Calculated properties

Formula; Symmetry; Theory; Result
SnHfO3; R-3; rev-vdW-DF2; "unit cell volume (hexagonal axes) 517.3 Å³; number of formula units Z 6"
hafnium germanate (HfGeO4); Cmmm; GGA-PBEsol; unit cell volume (Z = 2) 132.8 Å³
KLiBeS2; I-4m2; r²SCAN; "unit cell volume 182.0 Å³; number of atoms in the cell 10"
Hf2TaNb5S12; P1; GGA-PBEsol; "unit cell volume 406.6 Å³; number of atoms in the cell 20; volume per atom 20.33 Å³"
gadolinium nickel borocarbide (GdNi2B2C); I4/mmm; r²SCAN; "unit cell volume 130.6 Å³; number of atoms in the cell 12"
PdHgIn4; P4/mmm; vdW-DF3-opt2; "unit cell volume (Z = 1) 148.3 Å³; volume per atom 24.71 Å³"
Tl2YScS4; P2/m; r2SCAN+rVV10; "unit cell volume 194.6 Å³; number of atoms in the cell 8"
NiCu; P63/mmc; PET-OMat-S (machine-learned potential); unit cell volume (Z = 2) 44.71 Å³